* CsP3 in I4/mcm: MACE-MPA-0 (machine-learned potential) (remark: doubtful: it relaxed to a cell whose proportions differ from the given one's by over 8%) unit cell volume 565.3 Å³, number of formula units Z 4, volume per atom 35.33 Å³
* CuAu-ordered InGaP2 in P-4m2: r2SCAN meta-GGA unit cell volume (4 atoms) 91.47 Å³, volume per atom 22.87 Å³
* Sn₄C₃Ge in P4̄m2, no. 115: PET-OMAD-S (machine-learned potential) unit cell volume 148.4 Å³, number of formula units Z 1, volume per atom 18.55 Å³
* NaKRbP in P6₃mc, no. 186: r2SCAN0 conventional cell volume 255.0 Å³, number of formula units Z 2
* LiSe₂ in P2₁/c, no. 14: PET-MAD-S 1.6 (machine-learned potential) volume of the conventional unit cell 289.3 Å³, number of formula units Z 4
* GeSc₂Se₄ in I4̄m2, no. 119: MACE-MPA-0 (machine-learned potential) conventional cell volume (Z = 2) 335.3 Å³, volume per atom 23.95 Å³
* MgCa₃PAsI₂ in Pm, no. 6: HSE06 hybrid DFT cell volume V 237.5 Å³, number of formula units Z 1
* cubic sodium selenoantimonate: PET-OMat-S (machine-learned potential) unit-cell volume 432.1 Å³, number of formula units Z 2
* BaCa(CO3)F2 in P63/mmc: r2SCAN meta-GGA unit cell volume (Z = 2) 215.0 Å³
* Na₃TeF₇ in Cm, no. 8: r2SCAN+rVV10 unit-cell volume (22 atoms) 306.5 Å³
* SnZnRb₂O₄ in C222₁, no. 20: r2SCAN meta-GGA unit cell volume (32 atoms) 585.9 Å³
* SnPb₄S₄Se in R3̄m, no. 166: HSE06 hybrid DFT volume of the unit cell (hexagonal axes) 801.5 Å³, number of formula units Z 3, volume per atom 26.72 Å³
* ordered Sn₀.₅Ge₀.₅ in P6₃mc, no. 186: GFN1-xTB (tight binding) conventional cell volume 113.1 Å³, number of atoms in the cell 4
* ordered Ga₀.₂₅Al₀.₇₅As in Pm, no. 6: DFT (PBE) unit cell volume 188.8 Å³, number of atoms in the cell 8
* PdRh in P3m1, no. 156: DFT (PBEsol) cell volume (4 atoms) 56.18 Å³, volume per atom 14.05 Å³
* ullmannite-type PdSbSe: PET-OMat-S (machine-learned potential) volume of the conventional unit cell 264.9 Å³, number of atoms in the cell 12, volume per atom 22.07 Å³
* Al₃Se₂S in C2/c, no. 15: r2SCAN meta-GGA unit-cell volume 459.4 Å³, number of atoms in the cell 24, volume per atom 19.14 Å³
* GeSi₃ in P3m1, no. 156: GFN1-xTB (tight binding) cell volume 270.8 Å³, number of formula units Z 3, volume per atom 22.56 Å³
* Sn3Ge in C2/m: DFT-LDA volume of the conventional unit cell 386.2 Å³, number of formula units Z 4, volume per atom 24.13 Å³
* Pb₂TiZr₃O₄ in Amm2, no. 38: HSE06 hybrid DFT unit cell volume 325.8 Å³, number of atoms in the cell 20
* Pb₄SSe₂Te in P2/m, no. 10: r2SCAN+rVV10 unit-cell volume 236.7 Å³, number of formula units Z 1, volume per atom 29.59 Å³
* Cd₂MgS₃ in P3m1, no. 156: r2SCAN+D4 volume of the unit cell 145.4 Å³, number of formula units Z 1
* MgCuYSe₃ in P2₁/m, no. 11: r2SCAN meta-GGA cell volume (Z = 2) 257.4 Å³
* SrBi2 in P21/m: r2SCAN+rVV10 cell volume 202.9 Å³, number of atoms in the cell 6